First-principles data

1. Sb(0001) coating on Mo2N(100): r2SCAN+rVV10 separation work 1.52 J/m2, film–substrate separation 2.37 Å
2. Ge2As2Te5 [P-3m1], holes: r2SCAN + spin-orbit coupling (remark: The undoped crystal's own electrons and holes change the coefficient by 10 μV/K or more up to 10¹⁸ per cm³ at 300 K, up to 10¹⁹ at 600 K and up to 10²⁰ at 900 K, and the second set's often at heavier doping and lower temperature too. Those values hang on the gap, and on giving electrons and holes the same relaxation time. r2SCAN usually makes a gap too narrow. HSE06 gives these bands a gap of 0.37 eV) thermoelectric power (TEP) at 900 K with doping of 1e+18 per cubic centimetre 0 μV K⁻¹, thermoelectric power (TEP) at 900 K with doping of 1e+19 per cubic centimetre 27 μV K⁻¹, thermoelectric power (TEP) at 900 K with doping of 1e+20 per cubic centimetre 179 μV K⁻¹, thermoelectric power (TEP) at 900 K with doping of 1e+21 per cubic centimetre 104 μV K⁻¹
3. CsNiCl3 [P63/mmc]: r2SCAN+U+rVV10 energy separation to the next valence band of the same spin 0.00 eV
4. Ag2InAlTe4 [I-4, #82], vacancy on the Ag sublattice (V_Ag), site 2c at 0 0.5 0.25, in the growth that favours it most: r2SCAN+rVV10 with HSE06 band edges E_form at the VBM (q = 0) 0.65 eV, E_form at the VBM (q = -1) 0.70 eV
5. BaCaV2O7 [Pnma, #62], at 300 K: DFT-r2SCAN third-order force as a percentage of the second-order force for classical thermal displacements 15, percent of heat-carrying phonon scattering due to four-phonon processes 25, coherence contribution to lattice thermal conductivity in percent 51
6. Cd4SnSe2Te3 [R3m, #160]: TASK density of states N(E) averaged over approximately EF ± 0.2 eV 0.126 states/eV per atom
7. P in place of Si at the interface of TiN(111) on Si(111), 1.95×10¹⁴ per cm²: DFT-HSE06 (remark: an idealized interface; the same calculation in r2SCAN failed its lab check) electron Schottky barrier height 0.19 eV, ΦBp 0.96 eV
8. Mg3Rh3Ga [I4mm, #107]: DFT (LDA) atomic volume 14.7 Å3/atom
9. CsYbS2 [P63/mmc, #194], at 600 K: r2SCAN+rVV10 frequency at which the normalised accumulated lattice thermal conductivity for 100 nm crystallites reaches 50% 63 cm-1, frequency at which the normalised accumulated lattice thermal conductivity for 100 nm crystallites reaches 90% 102 cm-1
10. CaSc2Ru [P4/mmm, #123]: DFT-r2SCAN atomic volume 24.1 Å3/atom
11. 1T-PtSe2 [P-3m1, #164]: r2SCAN + spin-orbit coupling (remark: The undoped crystal's own electrons and holes change the coefficient by 10 μV/K or more up to 10²⁰ per cm³ at 300 K, up to 10²⁰ at 600 K and up to 10²¹ at 900 K, and the second set's often at heavier doping and lower temperature too. Those values, of which some even have their sign reversed, hang on the overlap, and on giving electrons and holes the same relaxation time. r2SCAN can close a real gap. HSE06 gives these bands no gap) 300 K intrinsic carrier concentration 8.9e+19 cm⁻³, 600 K intrinsic carrier concentration 1.5e+20 cm⁻³, 900 K intrinsic carrier concentration 2.5e+20 cm⁻³
12. BaMn2As2 [I4/mmm, #139], on the r2SCAN structure: PBE0 calculated minimum direct band gap 1.98 eV